crystal; space group; functional; result
Li2CaGeCl6; C2/c; r2SCAN+rVV10; calculated band gap 4.5 eV
BiGa2AlSe6; C2/c; r2SCAN; r2SCAN gap without the coupling 1.74 eV